Calculated properties

rhombohedral Al₃Ga₂AsSb₄ [R3m]
functional: PBEsol
unit-cell volume (hexagonal axes): 832.0 Å³
number of atoms in the cell: 30

rhombohedral Y₂CSe [R3m]
functional: PET-OMat-S+D3(BJ) (machine-learned potential)
conventional cell volume (hexagonal axes, 12 atoms): 236.6 Å³

rhombohedral FeMg₁₂O₁₃ [R3̄]
functional: r2SCAN+U
unit cell volume (hexagonal axes, Z = 3): 730.9 Å³

monoclinic CaSrBa₂Se₄ [P2/m]
functional: PBEsol
volume of the conventional unit cell: 249.5 Å³
number of formula units Z: 1
volume per atom: 31.19 Å³

cubic RbBr [Pm3̄m]
functional: PET-MAD-S 1.6 (machine-learned potential)
volume of the conventional unit cell (2 atoms): 70.89 Å³

tetragonal Mn₂Ti₂H [P4/mmm]
functional: r²SCAN
cell volume V (5 atoms): 63.25 Å³

monoclinic Ti₄Nd₂O₁₁ [C2/c]
functional: r²SCAN
conventional cell volume: 835.0 Å³
number of atoms in the cell: 68

cubic Cr₄NiMgO₈ [F4̄3m]
functional: PBEsol
unit-cell volume: 569.5 Å³
number of formula units Z: 4
volume per atom: 10.17 Å³